DFT results

According to rSCAN, PbCdS2 in P3m1 has a conventional cell volume (Z = 1) of 119.6 Å³.
According to SevenNet-0 (machine-learned potential), WIrCuAl3 in P2/m (remark: doubtful: it relaxed to a cell whose proportions differ from the given one's by over 8%) has a volume of the unit cell (6 atoms) of 103.1 Å³.
According to PBEsol, V2ZnN in P63/mmc has a unit cell volume (8 atoms) of 90.72 Å³.
At the PET-OMat-S (machine-learned potential) level, Rh3Ga in Pm-3m shows a unit-cell volume (Z = 1) of 56.66 Å³.
At the PBEsol level, Ag2Fe2SeTe3 in C2 (remark: not the ground state) shows a conventional cell volume of 412.4 Å³ and a number of formula units Z of 2.
According to r2SCAN, K2Li2(SeO3)(SeO4) in P1 has a conventional cell volume of 208.4 Å³, a number of atoms in the cell of 13 and a volume per atom of 16.03 Å³.
At the r2SCAN+rVV10 level, AcAgO2 in R-3m shows a volume of the conventional unit cell (hexagonal axes, 12 atoms) of 251.8 Å³.
According to r2SCAN, InGeSb in R3m has a volume of the unit cell (hexagonal axes) of 253.7 Å³, a number of atoms in the cell of 9 and a volume per atom of 28.19 Å³.